First-principles data

Task: estimate the r²SCAN with HSE06 band edges result for Sb on Te's site in α-TeO2 (P41212) (in the growth that favours it most).
Answer: formation energy with Fermi level at valence band top (charge +1) 0.26 eV, formation energy with Fermi level at valence band top (charge 0) 1.38 eV and formation energy with Fermi level at valence band top (charge -1) 2.62 eV

Q: What does r²SCAN+rVV10 with HSE06 band edges give for Ag vacancy in AgAlTe2 (I-42d) (in the growth that favours it most)?
A: The formation energy with Fermi level at valence band top (charge 0) is 0.68 eV and the formation energy with Fermi level at valence band top (charge -1) is 0.75 eV.

Task: estimate the r²SCAN+rVV10 with HSE06 band edges result for a Tm-for-In substitution (Tm_In) in AlGaInSb3 (Imm2) (defect formation energy minimized over growth conditions).
Answer: formation energy with Fermi level at valence band top (charge +2) 2.52 eV, formation energy with Fermi level at valence band top (charge 0) 1.85 eV, formation energy with Fermi level at valence band top (charge -1) 3.65 eV and formation energy with Fermi level at valence band top (charge -2) 4.71 eV

Q: What does r²SCAN with HSE06 band edges give for a Ga-on-Sr antisite defect (Ga_Sr) in AlGaSrS4 (P4/nbm) (defect formation energy minimized over growth conditions) (remark: further charges may be stable)?
A: The formation energy with Fermi level at valence band top (charge +1) is 0.55 eV, the formation energy with Fermi level at valence band top (charge 0) is 2.00 eV and the formation energy with Fermi level at valence band top (charge -1) is 3.35 eV.

Q: What does r²SCAN with HSE06 band edges give for an O vacancy (V_O) in Hf4CaSr3O12 (Pm) (Wyckoff site 1b, x = 0.07, y = 0.5, z = 0.51, growth conditions minimizing the defect formation energy) (remark: further charges may be stable)?
A: The formation energy with Fermi level at valence band top (charge +2) is -6.87 eV, the formation energy with Fermi level at valence band top (charge +1) is -3.29 eV and the formation energy with Fermi level at valence band top (charge 0) is 1.25 eV.

Task: estimate the r²SCAN with HSE06 band edges result for a Cl-for-O substitution (Cl_O) in zirconium pyrophosphate (ZrP2O7) (Pnnm) (8h position, fractional coordinates 0.2, 0.93, 0.27, optimal growth conditions for forming this defect) (remark: The perfect crystal gains by a distortion that a defect or a carrier set off in another calculation, so it is probably unstable at 0 K, and these numbers are for the undistorted form).
Answer: formation energy with Fermi level at valence band top (charge +1) -2.52 eV, formation energy with Fermi level at valence band top (charge 0) 2.19 eV and formation energy with Fermi level at valence band top (charge -1) 5.52 eV

Q: What does r²SCAN with HSE06 band edges give for a La-for-Sr substitution (La_Sr) in Cu2Sr4O7 (P21/c) (4e (0.29, 0.22, 0.21), μ_i from equilibrium with the host's decomposition phases) (remark: further charges may be stable)?
A: The formation energy with Fermi level at valence band top (charge +1) is -1.41 eV.

Task: estimate the r²SCAN with HSE06 band edges result for a Mo vacancy (V_Mo) in MoMg3N4 (Pmn21) (in equilibrium with the competing phases the host would decompose into) (remark: further charges may be stable).
Answer: formation energy with Fermi level at valence band top (charge -2) 14.52 eV, formation energy with Fermi level at valence band top (charge -3) 18.96 eV, formation energy with Fermi level at valence band top (charge -4) 23.04 eV and formation energy with Fermi level at valence band top (charge -5) 27.73 eV

Q: What does r²SCAN with HSE06 band edges give for the Mg self-interstitial (Mg_i) in MgCa3O4 (Cmmm) (defect formation energy minimized over growth conditions) (remark: further charges may be stable)?
A: The formation energy with Fermi level at valence band top (charge +2) is -4.23 eV.

Q: What does r²SCAN with HSE06 band edges give for a Mn-for-Si substitution (Mn_Si) in HP2-silicon disulfide (4e position (0.2, 0.13, 0.66), grown under conditions most conducive to this defect) (remark: further charges may be stable)?
A: The formation energy with Fermi level at valence band top (charge -1) is 2.97 eV and the formation energy with Fermi level at valence band top (charge -2) is 5.85 eV.

Task: estimate the r²SCAN with HSE06 band edges result for an Al-for-Zn substitution (Al_Zn) in Sn2Zn2AsP3 (C2) (defect formation energy minimized over growth conditions).
Answer: formation energy with Fermi level at valence band top (charge +1) -0.44 eV, formation energy with Fermi level at valence band top (charge 0) 0.95 eV and formation energy with Fermi level at valence band top (charge -1) 3.11 eV

Q: What does r²SCAN+rVV10 with HSE06 band edges give for a Se vacancy (V_Se) in K4GeSe4 (P-43n) (24i site at (0.1, 0.35, 0.61), under the growth conditions most favorable for the defect) (remark: further charges may be stable)?
A: The formation energy with Fermi level at valence band top (charge +2) is -0.73 eV, the formation energy with Fermi level at valence band top (charge +1) is -0.20 eV and the formation energy with Fermi level at valence band top (charge 0) is 0.93 eV.

Task: estimate the r²SCAN with HSE06 band edges result for a Mn-for-Mg substitution (Mn_Mg) in CaMgAsO4F (C2/c) (defect formation energy minimized over growth conditions).
Answer: formation energy with Fermi level at valence band top (charge +2) -4.65 eV, formation energy with Fermi level at valence band top (charge +1) -2.81 eV and formation energy with Fermi level at valence band top (charge 0) 0.30 eV

Task: estimate the r²SCAN+rVV10 with HSE06 band edges result for a S vacancy (V_S) in MoWS4 (P-3m1) (Wyckoff position 2d (1/3, 2/3, 0.44), most favorable growth conditions for the defect).
Answer: formation energy with Fermi level at valence band top (charge 0) 1.77 eV, formation energy with Fermi level at valence band top (charge -1) 2.68 eV and formation energy with Fermi level at valence band top (charge -2) 3.75 eV

Q: What does r²SCAN with HSE06 band edges give for a C-for-N substitution (C_N) in WScN3 (P21/m) (2e (0.63, 0.25, 0.11), μ_i from equilibrium with the host's decomposition phases) (remark: further charges may be stable)?
A: The formation energy with Fermi level at valence band top (charge +3) is 2.11 eV, the formation energy with Fermi level at valence band top (charge +2) is 2.45 eV, the formation energy with Fermi level at valence band top (charge +1) is 3.16 eV, the formation energy with Fermi level at valence band top (charge 0) is 3.84 eV and the formation energy with Fermi level at valence band top (charge -1) is 4.83 eV.

Task: estimate the r²SCAN with HSE06 band edges result for a Ga-for-Ge substitution (Ga_Ge) in AlAgGe2O6 (C2/c) (in equilibrium with the competing phases the host would decompose into) (remark: further charges may be stable).
Answer: formation energy with Fermi level at valence band top (charge -1) 2.06 eV

Q: What does r²SCAN with HSE06 band edges give for a Li-for-Zn substitution (Li_Zn) in ilmenite-type zinc metatitanate (defect formation energy minimized over growth conditions)?
A: The formation energy with Fermi level at valence band top (charge +1) is 1.30 eV and the formation energy with Fermi level at valence band top (charge -1) is 2.63 eV.

Task: estimate the r²SCAN with HSE06 band edges result for a Ru vacancy (V_Ru) in RuTaAs (F-43m) (defect formation energy minimized over growth conditions).
Answer: formation energy with Fermi level at valence band top (charge +3) 1.41 eV, formation energy with Fermi level at valence band top (charge +2) 0.86 eV, formation energy with Fermi level at valence band top (charge +1) 1.90 eV, formation energy with Fermi level at valence band top (charge -1) 4.16 eV, formation energy with Fermi level at valence band top (charge -3) 6.77 eV and formation energy with Fermi level at valence band top (charge -4) 7.88 eV

Task: estimate the r²SCAN with HSE06 band edges result for Al on Ti's site in RbTiO(PO4) (Pna21) (site 4a at 0.25 0.76 0.82, in the growth that favours it most).
Answer: formation energy with Fermi level at valence band top (charge -1) 2.75 eV

Q: What does r²SCAN with HSE06 band edges give for the Ti self-interstitial (Ti_i) in Ti4Ag2O9 (C2/m) (in equilibrium with the competing phases the host would decompose into) (remark: further charges may be stable)?
A: The formation energy with Fermi level at valence band top (charge +1) is 4.81 eV.

Task: estimate the r²SCAN with HSE06 band edges result for Y on Sm's site in Sm(IO3)3 (P21/c) (in equilibrium with the phases into which the crystal would decompose) (remark: further charges may be stable).
Answer: formation energy with Fermi level at valence band top (charge 0) 0.05 eV

Task: estimate the r²SCAN+rVV10 with HSE06 band edges result for interstitial Mg in Mg2HgSe3 (Cc) (in the growth that favours it most) (remark: further charges may be stable).
Answer: formation energy with Fermi level at valence band top (charge +2) -1.11 eV

Task: estimate the r²SCAN with HSE06 band edges result for a Sb-for-Sn substitution (Sb_Sn) in SnBe2SiAs4 (I-4) (defect formation energy minimized over growth conditions).
Answer: formation energy with Fermi level at valence band top (charge +1) 0.06 eV and formation energy with Fermi level at valence band top (charge 0) 1.12 eV

Q: What does r²SCAN with HSE06 band edges give for a Cl-for-Se substitution (Cl_Se) in SnPtSe (Pca21) (defect formation energy minimized over growth conditions) (remark: further charges may be stable)?
A: The formation energy with Fermi level at valence band top (charge +1) is 0.16 eV and the formation energy with Fermi level at valence band top (charge 0) is 0.80 eV.